InCd2NaSe3S (Cm)
functional: r²SCAN
unit-cell volume: 458.6 Å³
number of atoms in the cell: 16